Task: estimate the r2SCAN result for Ba2HfZrN4 (space group P4mm) (at 300 K).
Answer: frequency ω at which the normalized cumulative κ_L reaches 50% 69 cm^-1 and frequency ω at which the normalized cumulative κ_L reaches 90% 419 cm^-1

Task: estimate the r2SCAN+rVV10 result for Mg2HgZn2Se5 (space group I-4m2, no. 119) (temp. 300 K).
Answer: frequency ω at which the normalized cumulative κ_L reaches 50% 62 cm^-1 and frequency ω at which the normalized cumulative κ_L reaches 90% 109 cm^-1

Task: estimate the r2SCAN result for Sr2V2O7 (space group P-1, no. 2) (temp. 300 K).
Answer: frequency ω at which the normalized cumulative κ_L reaches 50% 49 cm^-1 and frequency ω at which the normalized cumulative κ_L reaches 90% 197 cm^-1

Q: What does r2SCAN+rVV10 give for BaY2Te4 (space group Cmcm, no. 63) (temp. 600 K)?
A: The frequency ω at which the normalized cumulative κ_L reaches 50% is 45 cm^-1 and the frequency ω at which the normalized cumulative κ_L reaches 90% is 117 cm^-1.

Q: What does r2SCAN+U give for FeVAsO6 (space group P42nm) (at 300 K)?
A: The frequency ω at which the normalized cumulative κ_L reaches 50% is 98 cm^-1 and the frequency ω at which the normalized cumulative κ_L reaches 90% is 248 cm^-1.

Q: What does r2SCAN+U+rVV10 give for FeCl3 (space group P312, no. 149) (temp. 300 K)?
A: The frequency ω at which the normalized cumulative κ_L reaches 50% is 45 cm^-1 and the frequency ω at which the normalized cumulative κ_L reaches 90% is 105 cm^-1.

Q: What does r2SCAN+U give for double perovskite Tb2NiMnO6 (temp. 600 K)?
A: The frequency ω at which the normalized cumulative κ_L reaches 50% is 59 cm^-1 and the frequency ω at which the normalized cumulative κ_L reaches 90% is 212 cm^-1.

Task: estimate the r2SCAN result for MoSI (space group F-43m, no. 216) (temp. 600 K).
Answer: frequency ω at which the normalized cumulative κ_L reaches 50% 49 cm^-1 and frequency ω at which the normalized cumulative κ_L reaches 90% 85 cm^-1

Q: What does r2SCAN give for Gd2WO6 (space group P2/c, no. 13) (temp. 600 K)?
A: The frequency ω at which the normalized cumulative κ_L reaches 50% is 49 cm^-1 and the frequency ω at which the normalized cumulative κ_L reaches 90% is 148 cm^-1.

Q: What does r2SCAN give for LaCu2O4 (space group C2/c) (at 600 K)?
A: The frequency ω at which the normalized cumulative κ_L reaches 50% is 62 cm^-1 and the frequency ω at which the normalized cumulative κ_L reaches 90% is 158 cm^-1.

Task: estimate the r2SCAN+U result for Ni2InSbO6 (space group R3, no. 146) (temp. 300 K).
Answer: frequency ω at which the normalized cumulative κ_L reaches 50% 66 cm^-1 and frequency ω at which the normalized cumulative κ_L reaches 90% 128 cm^-1

Task: estimate the r2SCAN result for LiHo3Ge2O8F2 (space group C2/c, no. 15) (temp. 600 K).
Answer: frequency ω at which the normalized cumulative κ_L reaches 50% 48 cm^-1 and frequency ω at which the normalized cumulative κ_L reaches 90% 183 cm^-1

Q: What does r2SCAN give for BiScTeO6 (space group P-31c, no. 163) (temp. 300 K)?
A: The frequency ω at which the normalized cumulative κ_L reaches 50% is 58 cm^-1 and the frequency ω at which the normalized cumulative κ_L reaches 90% is 318 cm^-1.

Q: What does r2SCAN+U give for Ni2PdO4 (space group Cmmm, no. 65) (temp. 600 K)?
A: The frequency ω at which the normalized cumulative κ_L reaches 50% is 90 cm^-1 and the frequency ω at which the normalized cumulative κ_L reaches 90% is 276 cm^-1.

Task: estimate the r2SCAN result for YBi2O4Br (space group P4/mmm, no. 123) (temp. 300 K).
Answer: frequency ω at which the normalized cumulative κ_L reaches 50% 61 cm^-1 and frequency ω at which the normalized cumulative κ_L reaches 90% 279 cm^-1

Task: estimate the r2SCAN+rVV10 result for Al2Te2Se (space group Imm2, no. 44) (temp. 300 K).
Answer: frequency ω at which the normalized cumulative κ_L reaches 50% 43 cm^-1 and frequency ω at which the normalized cumulative κ_L reaches 90% 93 cm^-1